{"compound": "altaite (PbTe)", "method": "r²SCAN", "cell volume V (8 atoms) [Å³]": 277.6}
{"compound": "Al₇PSb₆", "space_group": "I-4m2, no. 119", "method": "MS0", "unit cell volume [Å³]": 791.9, "number of atoms in the cell": 28}
{"compound": "CTe₂", "space_group": "P4₂/mnm, no. 136", "method": "PBEsol+D3(BJ)", "unit cell volume [Å³]": 173.7, "number of formula units Z": 2, "volume per atom [Å³]": 28.95}
{"compound": "Bi₂Al₄O₉", "space_group": "Pbam, no. 55", "method": "r²SCAN", "cell volume [Å³]": 358.3, "number of formula units Z": 2}
{"compound": "Mg₂PdPtH₈", "space_group": "C2/m, no. 12", "method": "GGA-PBEsol", "unit cell volume [Å³]": 212.8, "number of atoms in the cell": 24, "volume per atom [Å³]": 8.868}
{"compound": "BaCu₂O₂", "space_group": "I4₁/amd, no. 141", "method": "rigid-ion Morse (force field)", "remark": "doubtful: it relaxed to a cell whose proportions differ from the given one's by over 8%", "cell volume [Å³]": 320.9, "number of atoms in the cell": 20}
{"compound": "Sc₃Ru₃GeAs₂", "space_group": "P-62m, no. 189", "method": "r²SCAN", "conventional cell volume (9 atoms) [Å³]": 145.3, "volume per atom [Å³]": 16.14}
{"compound": "TaOS", "space_group": "Pmn2₁, no. 31", "method": "GGA-PBE", "unit cell volume [Å³]": 94.84, "number of atoms in the cell": 6, "volume per atom [Å³]": 15.81}
{"compound": "LiNCO", "space_group": "R3m, no. 160", "method": "OFR2", "volume of the unit cell (hexagonal axes) [Å³]": 126.3, "number of atoms in the cell": 12, "volume per atom [Å³]": 10.52}
{"compound": "Ca₃Mn₂O₈", "space_group": "R-3m, no. 166", "method": "PET-OMat-S (machine-learned potential)", "volume of the unit cell (hexagonal axes, Z = 3) [Å³]": 501.1}
{"compound": "LuNiSi", "space_group": "P6₃/mmc, no. 194", "method": "r²SCAN", "conventional cell volume (Z = 2) [Å³]": 98.76}
{"compound": "Na₂CdTiO₄", "space_group": "I-4, no. 82", "method": "GGA-PBEsol", "unit cell volume [Å³]": 238.9, "number of formula units Z": 2}
{"compound": "Co₂VGa", "space_group": "Fm-3m, no. 225", "method": "vdW-DF3-opt2", "unit cell volume (Z = 4) [Å³]": 187.0, "volume per atom [Å³]": 11.69}
{"compound": "Ag7Bi3", "space_group": "C2/m", "method": "SevenNet-0 (machine-learned potential)", "volume of the conventional unit cell [Å³]": 447.9, "number of formula units Z": 2}
{"compound": "Pt3Cd", "space_group": "Pm-3m", "method": "HISS+SOC", "cell volume V [Å³]": 63.21, "number of formula units Z": 1, "volume per atom [Å³]": 15.80}
{"compound": "LaPrCl₆", "space_group": "P-6, no. 174", "method": "PET-OMat-S (machine-learned potential)", "conventional cell volume [Å³]": 215.6, "number of atoms in the cell": 8}